(112̄0) hexagonal Y₃IrCu₂Al₃ surface (space group No. 189), top layer Al, then 2 Y and, on the other side, top layer 2 Al, then IrCu₂ by r2SCAN meta-GGA => mean surface energy 1.38 J/m², mean tensile surface stress averaged over directions 0.4 N/m
In8SbAs7 (space group F-43m), (100) surface, ending in half a plane of In over 4 As and, on the other side, ending in half a plane of In over SbAs3 by r2SCAN+rVV10 => mean surface energy 0.81 J/m², mean tensile surface stress averaged over directions 0.4 N/m
La2IrPd3Ga4 (space group P-4m2), (001) surface, ending in La over Ga and, on the other side, ending in Pd over 2 Ga by r2SCAN meta-GGA => mean surface energy 1.35 J/m², mean tensile surface stress averaged over directions 0.7 N/m
(101̄0) hexagonal Ti₂PtAuAl₂ surface (space group No. 187), top layer half a layer of AuAl, then 2 Ti and, on the other side, top layer half a layer of AuAl, then PtAl by r2SCAN meta-GGA => mean surface energy 2.14 J/m², mean tensile surface stress averaged over directions 3.0 N/m
(1 0 1) tetragonal Ce₃Ni₂B₂N₃ surface (space group No. 139), top layer N, then Ce and Ni and, on the other side, top layer Ce, then Ni by r2SCAN meta-GGA => mean surface energy 1.94 J/m², mean tensile surface stress averaged over directions 0.2 N/m
Sr2GaTaO6 (space group I4/m), (110) surface, ending in Sr2O2 over O and, on the other side, ending in O over GaTaO2 by r2SCAN meta-GGA => mean surface energy 1.34 J/m², filled surface states above valence top 0.83 eV, mean tensile surface stress averaged over directions 2.5 N/m
(0 0 1) tetragonal MgCdGe₂P₄ surface (space group No. 82), top layer half a layer of P, then CdGe and, on the other side, top layer half a layer of P, then MgGe by r2SCAN meta-GGA => mean surface energy 0.89 J/m², filled surface states above valence top 0.43 eV, empty surface states below conduction bottom 0.73 eV, mean tensile surface stress averaged over directions 1.3 N/m
(0 1 1) orthorhombic Mn₂CoGa surface (space group No. 44), top layer Mn, then Co and, on the other side, top layer Mn, then Ga by r2SCAN meta-GGA => mean surface energy 1.97 J/m², mean tensile surface stress averaged over directions 2.0 N/m
Mn11Pd21 (space group P4/mmm), (001) surface, ending in 4 Pd over 4 Pd and Mn6Pd2 and, on the other side, ending in Mn5Pd3 over 4 Pd by r2SCAN meta-GGA => mean surface energy 1.70 J/m², mean tensile surface stress averaged over directions 1.7 N/m
Zr6PdBi2 (space group P-62m), (0001) surface, ending in Zr3Pd over Zr3Bi2 and, on the other side, ending in Zr3Bi2 over Zr3Pd by r2SCAN meta-GGA => mean surface energy 1.63 J/m², mean tensile surface stress averaged over directions 1.1 N/m
(1 0 1) tetragonal Sr₂NiPt₃Al₄ surface (space group No. 115), top layer half a layer of Sr, then PtAl and, on the other side, top layer half a layer of Sr, then NiAl by r2SCAN meta-GGA => mean surface energy 1.19 J/m², mean tensile surface stress averaged over directions 0.9 N/m
(1 1 0) tetragonal LaAg₈Al₄ surface (space group No. 139), top layer 2 Ag, then 2 Ag and 2 Al and, on the other side, top layer LaAl₂, then 2 Ag by r2SCAN meta-GGA => mean surface energy 1.15 J/m², mean tensile surface stress averaged over directions 1.1 N/m
(0001) hexagonal CeMgPt surface (space group No. 189), top layer Ce₃Pt, then Mg₃Pt₂ and, on the other side, top layer Mg₃Pt₂, then Ce₃Pt by r2SCAN meta-GGA => mean surface energy 1.12 J/m², mean tensile surface stress averaged over directions 1.1 N/m
(1 1 0) monoclinic Rh₇Bi₄S₄ surface (space group No. 12), top layer half a layer of Rh, then Rh by r2SCAN meta-GGA => mean surface energy 0.82 J/m², mean tensile surface stress averaged over directions 0.8 N/m
U3Ni4Si4 (space group Immm), (011) surface, ending in U over Ni and Si and, on the other side, ending in Ni over Si by r2SCAN meta-GGA => mean surface energy 1.88 J/m², mean tensile surface stress averaged over directions 0.9 N/m
(0 0 1) orthorhombic Mn₅Ge surface (space group No. 65), top layer 3 Mn, then Mn₂Ge and, on the other side, top layer Mn₂Ge, then 3 Mn by r2SCAN meta-GGA => mean surface energy 1.46 J/m², mean tensile surface stress averaged over directions 0.8 N/m
Sc2RhCuGa4 (space group Amm2), (102) surface, ending in Sc over 2 Ga and, on the other side, ending in Sc over Ga by r2SCAN meta-GGA => mean surface energy 1.52 J/m², mean tensile surface stress averaged over directions 1.5 N/m
(1 1 0) G-phase Ti₆Ni₇Al₁₆ surface, top layer Ti₂Al₂, then 2 Al and, on the other side, top layer Ti₂Ni₃Al₈, then Ti₂Al₂ by r2SCAN meta-GGA => mean surface energy 1.93 J/m², mean tensile surface stress averaged over directions 2.4 N/m
(0 1 1) orthorhombic V₆CrMn surface (space group No. 38), top layer VMn, then VCr and, on the other side, top layer 2 V, then 2 V and VCr by r2SCAN meta-GGA => mean surface energy 2.68 J/m², mean tensile surface stress averaged over directions 0.4 N/m
Y2Ag3BiS6 (space group C2/m), (100) surface, ending in YAgS2 over YAgS2 and, on the other side, ending in AgBiS2 over YAgS2 by r2SCAN meta-GGA => mean surface energy 0.37 J/m², filled surface states above valence top 0.40 eV, mean tensile surface stress averaged over directions 0.2 N/m
(0001) rhombohedral Ca₄GeSi surface (space group No. 166), top layer Ca, then Si and, on the other side, top layer Ca, then Ge by r2SCAN meta-GGA => mean surface energy 0.55 J/m², mean tensile surface stress averaged over directions 1.2 N/m
U3Si (space group I4/mcm), (001) surface, ending in USi over 2 U and, on the other side, ending in 2 U over USi by r2SCAN meta-GGA => mean surface energy 1.62 J/m², mean tensile surface stress averaged over directions 2.2 N/m
(1 1 0) cubic Fe₉Co₇ surface (space group No. 221), top layer Fe₅Co₃, then Fe₄Co₄ and, on the other side, top layer Fe₄Co₄, then Fe₅Co₃ by r2SCAN meta-GGA => mean surface energy 2.71 J/m², mean tensile surface stress averaged over directions 2.4 N/m
(0 0 1) monoclinic RhZn₁₃ surface (space group No. 12), top layer Zn, then Zn and 2 Zn and, on the other side, top layer Zn, then 2 Zn by r2SCAN meta-GGA => mean surface energy 0.98 J/m², mean tensile surface stress averaged over directions 1.1 N/m